In1 Pd2 Pt3 (Fddd) (under 7.5 GPa) was studied in PBEsol+DMFT, where its coefficient of the T-linear term in the electronic heat capacity equals 8.370 mJ/(mol K²).
Within PBEsol+DMFT, Pd4 Ti1(110) (I4/m) (t_film = 4.4 Å) is found to have a coefficient of the T-linear term in the electronic heat capacity of 17.525 mJ/(mol K²).
Within PBEsol+DMFT, Co1 Mo1 Ni2 (Cmcm) is found to have a coefficient of the T-linear term in the electronic heat capacity of 13.260 mJ/(mol K²).
Within PBEsol+DMFT, Ca1 Ni4 P2 Si1 (P4/mmm) is found to have a coefficient of the T-linear term in the electronic heat capacity of 11.544 mJ/(mol K²).
Within PBEsol+DMFT, ordered MoBr3.5Cl0.5 (Cm) is found to have a coefficient of the T-linear term in the electronic heat capacity of 23.340 mJ/(mol K²).
Within PBEsol+DMFT, Hf7 Rh6 (R-3m) is found to have a coefficient of the T-linear term in the electronic heat capacity of 28.04 mJ/(mol K²).
Within PBEsol+DMFT, Cd3 Nb1 (Pm-3m) (using the NbIr3 cell parameters) is found to have a coefficient of the T-linear term in the electronic heat capacity of 3.120 mJ/(mol K²).
La1 Mo2 N1 Si2 (I4/mmm) was studied in PBEsol+DMFT, where its coefficient of the T-linear term in the electronic heat capacity equals 6.198 mJ/(mol K²).